Simulation summary

Compound  Symmetry  Functional  Cell volume [Å³]  Number of atoms in the cell
RuNiGe2  P21  PBE  112.0  8